Simulation summary

formula, symmetry, method, L* value, CIELAB a*, CIE 1976 b* coordinate, colour coordinate C* (CIELAB)
orthorhombic Sc-Zr-Rh compound ScZr₂Rh, Immm, DFT-r2SCAN, 81, -2, 6, 6
orthorhombic Tm-Ni-In compound Tm₂Ni₂In, Cmmm, DFT-r2SCAN, 78, 3, 5, 5
tetragonal Mg-Ga-Al compound MgGa₄Al₄, I4/mmm, DFT-r2SCAN, 96, 0.00, 0.00, 0.00
tetragonal palladium tin telluride Pd₁₅Sn₄Te, P4/mmm, DFT-r2SCAN, 85, -1, 3, 3
rhombohedral Sc-Rh-Ga compound Sc₄Rh₂Ga, R-3m, DFT-r2SCAN, 72, 7, 4, 8
TlCuZrTe2S, Cmcm, r2SCAN+rVV10, 70, 0.00, 2, 2
Pd3Zn, P63/mmc, DFT-r2SCAN, 80, 2, 2, 3
tetragonal Y-Rh-Zn compound Y₃Rh₄Zn, P4/mmm, DFT-r2SCAN, 74, 4, 11, 12
monoclinic Ni-Pd-Pt compound NiPd₂Pt, C2/m, DFT-r2SCAN, 87, 0.00, 5, 5
LaScAs2, R-3m, DFT-r2SCAN, 68, -1, 0.00, 1
Mg2Ni2AuZn5, P4/mbm, DFT-r2SCAN, 83, 4, 0.00, 4
rhombohedral Ca-La-Al compound CaLa₄Al₂, R-3m, DFT-r2SCAN, 82, 0.00, 0.00, 0.00